First-principles data

## PtGeSe [Pca2<sub>1</sub>, orthorhombic]
hybrid DFT (HSE06) results
total magnetic moment: 0.00 μB per formula unit